First-principles data

Within GGA-PBE, MoReO6 in P21/m is found to have a unit cell volume (Z = 2) of 221.5 Å³ and a volume per atom of 13.84 Å³.
Within GGA-PBEsol, TiCuRbPN in Pmm2 is found to have a unit cell volume (5 atoms) of 99.71 Å³ and a volume per atom of 19.94 Å³.
SnScPbF7 in P4/nmm was studied in r2SCAN+rVV10, where its unit cell volume (Z = 2) equals 315.4 Å³.
Within r²SCAN, Hf2Zr2HgC3Bi2 in P-3m1 is found to have a unit cell volume of 192.7 Å³, a number of formula units Z of 1 and a volume per atom of 19.27 Å³.
Within r²SCAN, CoTa in R-3m is found to have a unit cell volume (hexagonal axes) of 1090 Å³, a number of formula units Z of 39 and a volume per atom of 13.97 Å³.
HfPo2 in P-3m1 was studied in r2SCAN+rVV10, where its unit cell volume (Z = 1) equals 99.33 Å³.
Within HSE, C3Si7 in I-4m2 is found to have a unit cell volume (20 atoms) of 291.0 Å³.
Within SevenNet-0 (machine-learned potential), ZnPbTe2 in I4/mcm is found to have a unit cell volume of 474.7 Å³, a number of formula units Z of 4 and a volume per atom of 29.67 Å³.
Within PET-OMat-S (machine-learned potential), Cu3AuCa2 in Cm is found to have a unit cell volume (12 atoms) of 235.2 Å³.
Within MACE-MPA-0 (machine-learned potential), LiInO2 in R-3m is found to have a unit cell volume (hexagonal axes, Z = 3) of 135.7 Å³.
Heusler GaTiNi2 in Fm-3m was studied in GGA-PBE, where its unit cell volume (Z = 4) equals 204.8 Å³ and its volume per atom equals 12.80 Å³.
Within HSE, SnCu2Te3 in Imm2 is found to have a unit cell volume of 348.1 Å³, a number of atoms in the cell of 12 and a volume per atom of 29.01 Å³.
Sr2SbCl in R-3m was studied in HSE12, where its unit cell volume (hexagonal axes, 12 atoms) equals 421.5 Å³.
Within r2SCAN+rVV10, AgCsBr2 in P4/nmm is found to have a unit cell volume of 276.9 Å³ and a number of atoms in the cell of 8.
ordered CdTe0.75Se0.25 in P-43m was studied in bond-order (force field), where its unit cell volume equals 258.6 Å³ and its number of atoms in the cell equals 8.
hexagonal close-packed Os was studied in GGA-PBEsol, where its unit cell volume equals 27.82 Å³, its number of atoms in the cell equals 2 and its volume per atom equals 13.91 Å³.
Within r²SCAN, RhLaSi2 in Cmcm is found to have a unit cell volume of 309.3 Å³ and a number of atoms in the cell of 16.
MoTiS3Te in P3m1 was studied in LDA, where its unit cell volume (Z = 1) equals 113.7 Å³.
Within r2SCAN+D4, Cd3Zn2SSe4 in R3m is found to have a unit cell volume (hexagonal axes) of 760.2 Å³, a number of formula units Z of 3 and a volume per atom of 25.34 Å³.
CuLi3S2 in Pn-3m was studied in r2SCAN+rVV10, where its unit cell volume equals 173.9 Å³ and its number of formula units Z equals 2.
Within HSE, Si in P43212 is found to have a unit cell volume of 216.0 Å³, a number of atoms in the cell of 12 and a volume per atom of 18.00 Å³.
WY2O6 in Cmce was studied in GGA-PBEsol, where its unit cell volume (36 atoms) equals 459.3 Å³.
PdSc2S in Cmcm was studied in r²SCAN, where its unit cell volume (16 atoms) equals 293.9 Å³.
NpNa2RbI6 in R3 was studied in r2SCAN+rVV10, where its unit cell volume (hexagonal axes, Z = 3) equals 1272 Å³ and its volume per atom equals 42.39 Å³.
AlNi in R-3m was studied in LDA, where its unit cell volume (hexagonal axes) equals 68.24 Å³, its number of formula units Z equals 3 and its volume per atom equals 11.37 Å³.
Within LDA, HfSiO4 in R-3m is found to have a unit cell volume (hexagonal axes) of 819.0 Å³ and a number of formula units Z of 6.
Within TM, LaAcCs2Se2S2 in P2/m is found to have a unit cell volume of 280.7 Å³ and a number of atoms in the cell of 8.
OsTaZr in Imma was studied in r²SCAN, where its unit cell volume (12 atoms) equals 221.0 Å³ and its volume per atom equals 18.42 Å³.
Co3Ta in I4/mmm was studied in r²SCAN, where its unit cell volume (Z = 4) equals 187.5 Å³.
Au15Ag20Cr in Pmm2 was studied in r²SCAN, where its unit cell volume equals 624.2 Å³ and its number of atoms in the cell equals 36.
Within GGA-PBEsol, CdCa2Te2S in Immm is found to have a unit cell volume (12 atoms) of 328.3 Å³ and a volume per atom of 27.36 Å³.
LuNaS2 in R-3m was studied in GGA-PBE, where its unit cell volume (hexagonal axes) equals 264.4 Å³ and its number of atoms in the cell equals 12.